| Compound | Space group | Functional | Remark | Result |
|---|---|---|---|---|
| Mg4Ag4SbAs3 | P-43m | GGA-PBEsol | - | volume of the conventional unit cell 246.5 Å³; number of formula units Z 1 |
| MgCdSnGeO$_{6}$ | No. 146 | GGA-PBEsol | - | volume of the conventional unit cell (hexagonal axes) 330.2 Å³; number of formula units Z 3; volume per atom 11.01 Å³ |
| Ga$_{2}$AlAs$_{2}$Sb | No. 156 | r²SCAN | - | volume of the conventional unit cell 149.1 Å³; number of formula units Z 1 |
| VIr$_{7}$ | No. 187 | GGA-PBEsol | - | volume of the conventional unit cell (8 atoms) 111.0 Å³ |
| CsKAs2O4 | C2 | SevenNet-0 (machine-learned potential) | - | volume of the conventional unit cell (16 atoms) 339.1 Å³; volume per atom 21.19 Å³ |
| Sr$_{2}$TiSnO$_{6}$ | No. 123 | rigid-ion Morse (force field) | - | volume of the conventional unit cell (10 atoms) 127.5 Å³ |
| Ba$_{2}$CuZn$_{3}$Sn$_{4}$ | No. 115 | r²SCAN | - | volume of the conventional unit cell (10 atoms) 250.3 Å³ |
| titanium triselenide | No. 11 | GFN1-xTB (tight binding) | doubtful | volume of the conventional unit cell (Z = 2) 149.1 Å³ |
| KLiTe | No. 129 | GGA-PBEsol | - | volume of the conventional unit cell 174.7 Å³; number of formula units Z 2; volume per atom 29.11 Å³ |
| CdZn$_{5}$STe$_{4}$Se | No. 8 | GGA-PBEsol | - | volume of the conventional unit cell (24 atoms) 630.8 Å³ |
| calcite-type gallium orthoborate | - | PET-MAD-S 1.6 (machine-learned potential) | - | volume of the conventional unit cell (hexagonal axes) 257.7 Å³; number of formula units Z 6 |
| TaNbW2Te8 | Pm | GGA-PBEsol | - | volume of the conventional unit cell 300.2 Å³; number of formula units Z 1; volume per atom 25.01 Å³ |
| ThMnCuSi$_{2}$ | No. 131 | GGA-PBE | - | volume of the conventional unit cell 168.4 Å³; number of atoms in the cell 10; volume per atom 16.84 Å³ |
| La$_{2}$Sc$_{2}$Bi$_{2}$P | No. 139 | r²SCAN | - | volume of the conventional unit cell (Z = 2) 403.9 Å³ |
| ZrTi2VSi4 | Pmmm | PET-OMat-S (machine-learned potential) | - | volume of the conventional unit cell (8 atoms) 120.9 Å³ |
| TaNbN | No. 129 | MACE-MPA-0 (machine-learned potential) | - | volume of the conventional unit cell 78.96 Å³; number of atoms in the cell 6 |
| chalcopyrite silver thioaluminate | - | r²SCAN | - | volume of the conventional unit cell 339.7 Å³; number of formula units Z 4 |
| AgBSe$_{2}$ | No. 122 | HSE | - | volume of the conventional unit cell (Z = 4) 305.3 Å³; volume per atom 19.08 Å³ |
| Bi$_{2}$S$_{2}$BrI | No. 25 | SCAN+rVV10 | - | volume of the conventional unit cell 195.9 Å³; number of atoms in the cell 6 |
| BaPtSn$_{2}$Si | No. 107 | r²SCAN | - | volume of the conventional unit cell (Z = 2) 244.4 Å³ |
| Co$_{2}$Ni$_{3}$Cu | No. 164 | r²SCAN | - | volume of the conventional unit cell 129.0 Å³; number of atoms in the cell 12 |
| monoclinic ferroelectric tin hexathiohypodiphosphate | - | r2SCAN+rVV10 | - | volume of the conventional unit cell 467.0 Å³; number of atoms in the cell 20; volume per atom 23.35 Å³ |
| Na$_{3}$Nb$_{2}$BiO$_{9}$ | No. 164 | vdW-DF3-opt1 | - | volume of the conventional unit cell (Z = 1) 193.4 Å³ |
| β-PtO2 | Pnnm | r²SCAN | - | volume of the conventional unit cell 64.77 Å³; number of atoms in the cell 6; volume per atom 10.80 Å³ |
| Ti2CoSi | F-43m | RPBE | - | volume of the conventional unit cell 223.4 Å³; number of formula units Z 4 |
| AgAu$_{2}$AsS$_{4}$ | No. 121 | r²SCAN | - | volume of the conventional unit cell (16 atoms) 357.4 Å³ |
| RbBe$_{4}$As$_{2}$P | No. 12 | SevenNet-0 (machine-learned potential) | - | volume of the conventional unit cell 279.6 Å³; number of atoms in the cell 16 |
| Ca$_{3}$Pt$_{3}$Ni$_{2}$PdGe$_{6}$ | No. 22 | MACE-MPA-0 (machine-learned potential) | - | volume of the conventional unit cell (Z = 4) 1102 Å³; volume per atom 18.36 Å³ |
| Ag$_{6}$TaNbTe$_{8}$ | No. 115 | r2SCAN+rVV10 | - | volume of the conventional unit cell 511.2 Å³; number of atoms in the cell 16 |
| Ti$_{2}$CCl$_{2}$ MXene | - | rVV10 | - | volume of the conventional unit cell (Z = 1) 78.80 Å³ |
| TaRu2In | Fm-3m | GGA-PBEsol | - | volume of the conventional unit cell 250.0 Å³; number of formula units Z 4 |
| orthorhombic barium metasilicate | - | r²SCAN | - | volume of the conventional unit cell 321.8 Å³; number of formula units Z 4 |